Computed values

LuCo3 (space group R-3m)
functional: r²SCAN+rVV10
formation energy per atom: -0.16 eV/atom

Si64C (space group Cmm2)
functional: r²SCAN
mean atomic volume: 20.0 A^3/atom

SrHfO3 (space group Pnma), Ce on Sr's site
functional: HSE
remark: further charges may be stable
zero-phonon energy for electron capture at a centre of charge +2: 4.08 eV
Franck–Condon relaxation energy on electron trapping by the +2 charge state: 1.23 eV
mean phonon energy ħω for electron capture at q = +2: 61 meV
S (Huang–Rhys, lower bound) for e⁻ capture at q = +2: 20.1
classical electron capture barrier ΔEb (initial charge +2): 1.65 eV
emission peak energy for radiative electron capture in charge state +2: 2.85 eV

CuAuAl2O4 (space group P-6m2), holes
functional: r²SCAN + spin-orbit coupling
remark: The undoped crystal's own electrons and holes change the coefficient by 10 μV/K or more up to 10¹⁸ per cm³ at 900 K, and the second set's often at heavier doping and lower temperature too. Those values hang on the gap, and on giving electrons and holes the same relaxation time. r2SCAN usually makes a gap too narrow. HSE06 gives these bands a gap of 2.11 eV
S (600 K, doping 1e+18 cm⁻³): 725 μV/K
S (600 K, doping 1e+19 cm⁻³): 527 μV/K
S (600 K, doping 1e+20 cm⁻³): 331 μV/K
S (600 K, doping 1e+21 cm⁻³): 153 μV/K

V2WSi6 (space group C222)
functional: r²SCAN
vanadium electric field gradient (Vzz): -2.66 ×10²¹ V/m²
asymmetry parameter η of the V EFG tensor: 0.23
magnitude of CQ(V): 3.34 MHz
highest pure quadrupole resonance frequency of vanadium: 0.713 MHz
tungsten electric field gradient (Vzz): -8.89 ×10²¹ V/m²
asymmetry parameter η of the W EFG tensor: 0.04

Sr2RuBO6 (space group Fm-3m)
functional: GGA-PBEsol
remark: not the ground state; doubtful
frequency of the lowest Γ-point optical mode (negative values denote imaginary frequencies): -558.1 cm⁻¹

Mn4Nb2O9 (space group P-3c1)
functional: GGA-PBEsol
remark: in its own antiferromagnetic order
net magnetic moment μ: 0.00 Bohr magnetons per atom

Na2H2P2O7·6H2O (space group C2/c)
functional: r²SCAN+rVV10
effective mass of electrons at an angle of 13° to the normal of the (100) plane: 0.54 m_e
effective electron mass m*e (⊥ to that direction): 0.52 m_e